First-principles data

At the r2SCAN level, Pd9Zn8Si2 [P4/mmm] shows a total spin moment per formula unit of 0.00 μB.
At the r2SCAN level, VFe5Cu2 [No. 139] (remark: doubtful; another spin order may be lower) shows a magnetic moment per formula unit of 11.54 μB.
At the r2SCAN+U level, Rb3CoO3Br [No. 176] (remark: the magnetic order is undecided) shows a net moment of 1.00 μB/formula unit.
According to r2SCAN, Cs2ZrTeI4 [No. 99] has a total spin moment of 0.00 μB per formula unit.